With r2SCAN+rVV10, we obtain for Sb38S62 glass a mass density of 3.98 g/cm^3.

With DFT-r2SCAN, we obtain for LiMgGa2 (P42/mnm) a ρ of 3.90 g/cm^3, a decomposition energy ΔEd (compound minus competing phases) of 222 meV per atom, a cohesive energy of 2.30 eV atom⁻¹ and a density of states at the Fermi energy of 0.31 per eV per atom.

With r2SCAN+rVV10, we obtain for Sb17Te47Se36 glass (remark: a learned potential made the glass) a mass density of 5.46 g/cm^3.

With r2SCAN+rVV10, we obtain for 66.7Al2O3·33.3ZrO2 glass (remark: a learned potential made the glass) a mass density of 3.78 g/cm^3.

Calculations on Nb3Mo4 (R-3m) with DFT-r2SCAN yield a ρ of 9.49 g/cm^3, a decomposition energy ΔEd (compound minus competing phases) of -1 meV per atom, a cohesive energy of 6.11 eV atom⁻¹ and a density of states at the Fermi energy of 0.46 per eV per atom.

With DFT-PBEsol, we obtain for β-Mn-type Mo3Al2C a ρ of 7.41 g/cm^3, a decomposition energy ΔEd (compound minus competing phases) of 53 meV per atom and a density of states at the Fermi energy of 0.64 per eV per atom.

With DFT-r2SCAN, we obtain for CaGa2Bi2 (P63/mmc) a ρ of 6.608 g/cm^3, a ⟨dNN⟩ of 2.761 Å, a length of lattice vector a of 4.412 Å, a cell length c of 17.81 Å and an average distance from the Ga site to its 4 nearest neighbors of 2.709 Å.

Calculations on LaBiZnO4 (P21/c) with r2SCAN+rVV10 yield a ρ of 7.44 g/cm^3, a decomposition energy ΔEd (compound minus competing phases) of 30 meV per atom and a cohesive energy of 5.13 eV atom⁻¹.

Calculations on SiSe2 (P3221) with DFT-r2SCAN yield a ρ of 4.002 g/cm^3, a ⟨dNN⟩ of 2.297 Å, a length of lattice vector a of 6.071 Å, a cell length c of 7.254 Å and an average distance from the Se site to its 2 nearest neighbors of 2.299 Å. Experiment gives SiSe2 (phase not stated) a density of 3.665 g/cm³.

With r2SCAN+rVV10, we obtain for K4IrAgSn9 (Fmm2) a ρ of 4.88 g/cm^3, a decomposition energy ΔEd (compound minus competing phases) of 70 meV per atom and a cohesive energy of 3.26 eV atom⁻¹.

Calculations on 52.7Ta2O5·47.3SiO2 glass with r2SCAN+rVV10 (remark: a learned potential made the glass) yield a mass density of 5.957 g/cm^3, a modulus of elasticity of 84.691 GPa, a mean number of nearest neighbours around a cation of 5.092, a bond length (mean) of 1.862 Å and a formation energy of -3.001 eV atom⁻¹.

With DFT-r2SCAN, we obtain for non-crystalline Ni48Zr27P25 (remark: a learned potential made the glass) a mass density of 7.15 g/cm^3.

With r2SCAN+rVV10, we obtain for amorphous Sb18Se82 (remark: a learned potential made the glass) a mass density of 4.66 g/cm^3.

Calculations on YSbO4 (P21/c) with DFT-r2SCAN (remark: elastically unstable) yield a ρ of 6.09 g/cm^3.

With DFT-r2SCAN, we obtain for Ti5Mn7 (P-3m1) a ρ of 6.02 g/cm^3, a cohesive energy of 3.93 eV atom⁻¹ and a density of states at the Fermi energy of 0.65 per eV per atom.

Calculations on Hf3Sn (Cmcm) with DFT-r2SCAN yield a ρ of 12.66 g/cm^3, a cohesive energy of 5.84 eV atom⁻¹ and a density of states at the Fermi energy of 0.615 per eV per atom.

Calculations on amorphous Sb37Se51S12 with r2SCAN+rVV10 yield a mass density of 4.988 g/cm^3, a bond length (mean) of 2.607 Å and a formation energy of -0.170 eV atom⁻¹.

With r2SCAN+rVV10, we obtain for α-PbO2-type tin dioxide a ρ of 7.09 g/cm^3 and a cohesive energy of 4.99 eV atom⁻¹. As measured, SnO2 (P42/mnm) has a cohesive energy of 1381.1 kJ/mol, or 4.7714 eV per atom (standard enthalpy of atomisation at 298 K). As measured, SnO2 (rutile, P42/mnm) has a density of 6.994 g/cm³.

With DFT-PBEsol, we obtain for Hg4Te2SSe (Cm) a ρ of 7.874 g/cm^3, a ⟨dNN⟩ of 2.657 Å, a length of lattice vector a of 16.40 Å, a unit cell dimension b of 4.438 Å, a cell length c of 7.658 Å and a β (conventional cell) of 117.8 degrees.

With DFT-r2SCAN, we obtain for Cu31P (Pm-3m) (no spin) a ρ of 9.05 g/cm^3, a cohesive energy of 3.87 eV atom⁻¹ and a density of states at the Fermi energy of 0.292 per eV per atom.

Calculations on GeW2S6 (P-6m2) with r2SCAN+rVV10 yield a ρ of 6.07 g/cm^3, a decomposition energy ΔEd (compound minus competing phases) of 203 meV per atom, a cohesive energy of 4.91 eV atom⁻¹ and a density of states at the Fermi energy of 0.16 per eV per atom.

Calculations on amorphous Sb46As21Se33 with r2SCAN+rVV10 (remark: a learned potential made the glass) yield a mass density of 5.521 g/cm^3, a modulus of elasticity of 26.268 GPa, an average atomic coordination of 2.800, a bond length (mean) of 2.689 Å and a formation energy of -0.030 eV atom⁻¹.

Calculations on CrAg (P4/nmm) with DFT-r2SCAN yield a ρ of 8.69 g/cm^3, a decomposition energy ΔEd (compound minus competing phases) of 31 meV per atom, a cohesive energy of 3.15 eV atom⁻¹ and a density of states at the Fermi energy of 0.22 per eV per atom.

With DFT-r2SCAN, we obtain for Cu2ZnSiTe4 (Ama2) a ρ of 5.705 g/cm^3, a ⟨dNN⟩ of 2.563 Å, a length of lattice vector a of 8.475 Å, a unit cell dimension b of 8.469 Å and a cell length c of 11.86 Å. Experiment gives Cu2ZnSiTe4 (stannite, I-42m) a density of 5.77 g/cm³ (300 K, X-ray).

With DFT-r2SCAN, we obtain for Ba3SrZn4O8 (Pm) a ρ of 6.122 g/cm^3, a ⟨dNN⟩ of 2.156 Å, a length of lattice vector a of 5.912 Å, a unit cell dimension b of 3.445 Å, a cell length c of 11.84 Å and a β (conventional cell) of 90.25 degrees.

With DFT-r2SCAN, we obtain for YInO3 (R-3c) a ρ of 6.32 g/cm^3.

Calculations on 29.4Al2O3·41.3SiO2·17.5La2O3·11.9Y2O3 glass with r2SCAN+rVV10 (remark: a learned potential made the glass) yield a mass density of 4.101 g/cm^3, a modulus of elasticity of 90.740 GPa, a mean number of nearest neighbours around a cation of 5.066, a bond length (mean) of 2.071 Å and a formation energy of -3.397 eV atom⁻¹.

Calculations on Sm2Bi2Ti3O12 (I4/mmm) with DFT-r2SCAN yield a ρ of 7.45 g/cm^3 and a decomposition energy ΔEd (compound minus competing phases) of 35 meV per atom.

Calculations on Nb4AlC2 (P63/mmc) with DFT-r2SCAN yield a ρ of 6.94 g/cm^3, a decomposition energy ΔEd (compound minus competing phases) of 59 meV per atom, a cohesive energy of 6.90 eV atom⁻¹ and a density of states at the Fermi energy of 0.57 per eV per atom.

With a learned potential, we obtain for 84.2SiO2·5.3La2O3·10.5MgO glass a mass density of 2.665 g/cm^3, a number of atoms per unit volume of 66.895 atoms/nm³ and a mean cation co-ordination number of 4.287.

With DFT-r2SCAN, we obtain for ordered W0.5Mo0.5O3 (Amm2) a ρ of 5.53 g/cm^3, a decomposition energy ΔEd (compound minus competing phases) of 7 meV per atom and a cohesive energy of 6.01 eV atom⁻¹.

Calculations on CuAuTa2Se5 (P21/m) with r2SCAN+rVV10 yield a ρ of 8.78 g/cm^3, a decomposition energy ΔEd (compound minus competing phases) of 64 meV per atom, a cohesive energy of 4.88 eV atom⁻¹ and a density of states at the Fermi energy of 0.35 per eV per atom.